Calculations on Au (001) bonded to α-silicon nitride-type Si<sub>3</sub>N<sub>4</sub> (0001) with r²SCAN+rVV10 yield a spacing of 1.79 Å.
With DFT-HSE06, we obtain for mercury on the gold site in AuBa<sub>2</sub>Ge<sub>3</sub>Pd<sub>4</sub> (#115) (1 in every 4 substituted) a substitution energy of -0.11 eV.
With DFT-r2SCAN, we obtain for Ce<sub>4</sub>Ge<sub>4</sub>Li (#62) a net magnetic moment of 0.55 μB per atom.
With DFT-r2SCAN, we obtain for ZrO<sub>2</sub> with a largely disordered Ni<sub>3</sub>Hf metal gate, interfacial oxygen 2 nm⁻² (remark: a learned potential made the glass; this method failed its lab check) an effective work function of 3.801 eV.
With DFT-r2SCAN, we obtain for ordered ZnGa<sub>0.25</sub>Al<sub>0.75</sub> (#166) a density of 5.58 g/cm³, a cohesive energy of 2.39 eV/atom and a states at Fermi level of 0.294 per eV per atom.
Calculations on InTeCl (P21/c) with r²SCAN+rVV10 yield an electrons per atom (filled shells, In 5s) of 1.1, a band centre from the valence band top (filled shells, In 5s) of -5.42 eV, an electrons per atom (filled shells, In 5p) of 1.6, an electrons per atom (filled shells, Te 5s) of 1.7, a band centre from the valence band top (filled shells, Te 5s) of -10.25 eV and an electrons per atom (filled shells, Te 5p) of 4.2.
Calculations on lead bismuth oxybromide (#63) with DFT-r2SCAN yield a distance to the next valence band of 0.00 eV.
With DFT-HSE06, we obtain for Ag<sub>3</sub>K<sub>4</sub>O<sub>6</sub> (#12) a calculated band gap of 1.04 eV.
Calculations on Fe1 Nd3 Sn1 (Pm-3m, #221) with DFT-r2SCAN (remark: doubtful) yield a density of states within about 0.2 eV of the Fermi level of 2.301 states/eV per atom, a spin polarisation near the Fermi level of 90.12 % and a largest spin moment on one atom of 3.092 μB.
With r²SCAN+U, we obtain for O<sub>13</sub>P<sub>3</sub>W<sub>2</sub> (#2) an electron mass (along a) of 4.0 m_e and an electron mass (at 12° from c) of 46 m_e.
Calculations on Cd<sub>5</sub>MnPt<sub>6</sub> (#71) with DFT-r2SCAN yield a longitudinal speed of sound in a polycrystal of 3.976 km/s, a transverse speed of sound in a polycrystal of 1.940 km/s and an elastic Debye temperature of 253.9 K.
With r²SCAN+U, we obtain for CuFe5O8 (F-43m) a mean electron effective mass of 1.90 electron masses.